Calculated properties

With r2SCAN meta-GGA, we obtain for barium copper gallium phosphide (BaCuGaP$_2$) (space group #156) a formation energy of -0.7 eV per atom.